DFT results

Formula	Space group	Case	Theory	Result
LaCu2	P6/mmm	uniaxially strained by +2.4% along [0001], zero transverse strain	DFT-LDA	density of states within about 0.2 eV of the Fermi energy 0.591 states/eV per atom; average electron speed at the Fermi level 5.554 10⁵ m/s; energy relative to the unstrained structure 3.142 meV/atom; uniaxial stress σ (positive in tension) 2.026 GPa
CrB-type calcium monosilicide	-	pressurized to 2 GPa	r²SCAN	density of states within about 0.2 eV of the Fermi energy 0.369 states/eV per atom; directionally averaged bare plasma frequency 2.744 eV; bulk resistivity × MFP, directional mean 30.78 10⁻¹⁶ Ω m²